First-principles data

When tetragonal Fe8B2Sb [P422, No. 89] is calculated with r2SCAN, the volume of the conventional unit cell is 130.7 Å³ and the number of formula units Z is 1.
We ran PBE on monoclinic SnGeSiN4 [Pm, No. 6] and found that its unit-cell volume (14 atoms) is 185.9 Å³.
We ran PET-OMat-S (machine-learned potential) on monoclinic Be5Fe2Al4 [C2/m, No. 12] and found that its unit cell volume (Z = 2) is 248.5 Å³.
When Au2HfS3 [P-1] is calculated with r2SCAN+rVV10, the volume of the unit cell (Z = 12) is 1548 Å³.
We ran HSE06 on hexagonal Zr6FeAs2 [P-62m, No. 189] and found that its unit cell volume (Z = 1) is 172.6 Å³ and its volume per atom is 19.18 Å³.
When SiGe7 [P-43m] is calculated with r2SCAN, the unit cell volume (8 atoms) is 180.2 Å³.
We ran r2SCAN on Li2HgSb [P4/nmm] and found that its cell volume V is 165.0 Å³ and its number of atoms in the cell is 8.
We ran rigid-ion Morse (force field) on rutile SnO2 [P42/mnm, No. 136] and found that its unit cell volume (Z = 2) is 71.80 Å³ and its volume per atom is 11.97 Å³.
We ran PET-MAD-S 1.6 (machine-learned potential) on orthorhombic CdHg3PbSe5 [Imm2, No. 44] and found that its conventional cell volume (20 atoms) is 628.1 Å³.
We ran r2SCAN on orthorhombic Ag2Se [Cmcm, No. 63] and found that its conventional cell volume is 274.9 Å³ and its number of atoms in the cell is 12.
When tetragonal Mn3Co4Al [I4/mmm, No. 139] is calculated with r2SCAN, the cell volume V (16 atoms) is 182.2 Å³ and the volume per atom is 11.39 Å³.
When rhombohedral K4BeP2 [R-3m, No. 166] is calculated with r2SCAN+rVV10, the volume of the conventional unit cell (hexagonal axes) is 663.4 Å³, the number of formula units Z is 3 and the volume per atom is 31.59 Å³.
When rhombohedral ordered GaP0.2As0.2Sb0.6 [R3m, No. 160] is calculated with PET-OMAD-S (machine-learned potential), the volume of the unit cell (hexagonal axes, 30 atoms) is 766.5 Å³ and the volume per atom is 25.55 Å³.
We ran PET-OMat-S (machine-learned potential) on orthorhombic TiMoN [Imma, No. 74] and found that its volume of the conventional unit cell (Z = 4) is 145.7 Å³.
When TbMg4O(BO3)3 [Cm] is calculated with r2SCAN, the volume of the conventional unit cell is 364.7 Å³ and the number of formula units Z is 2.
When tetragonal Li2CsICl2 [I-42m, No. 121] is calculated with PBEsol, the unit cell volume is 679.3 Å³, the number of atoms in the cell is 24 and the volume per atom is 28.30 Å³.